- La5Si4 in P4_12_12, (100) face, Si termination above La, La and 2 La: r2SCAN meta-GGA work function 3.06 eV
- MnVAs in P4/nmm, (110) face, V termination above MnAs: r2SCAN meta-GGA work function 3.99 eV
- Ni5P2 in P6_3cm, (10-11) face, Ni termination above NiP and Ni2P: r2SCAN meta-GGA work function 4.89 eV
- MoN in Pm-3m, (100) surface, ending in MoN2 over Mo2N: r2SCAN meta-GGA work function 4.70 eV [experiment: MoN (phase not stated): work function = 5.33 eV (capacitor top electrode material)]
- Pt2CuS4 in P2/m, (10-1) face, Cu termination above 2 S: r2SCAN meta-GGA work function 5.29 eV
- Rh5Sc3B2 in P4/mbm, (210) face, Sc2Rh (out of Sc3Rh3) termination above Sc: r2SCAN meta-GGA work function 3.64 eV
- Th3BaAs4 in P6_3/mmc, (0001) face: r2SCAN+rVV10 work function 2.00 eV
- Ni2Co7Ir in C2/m, (100) face, 12.5 Å film: HSE06 hybrid DFT work function 4.44 eV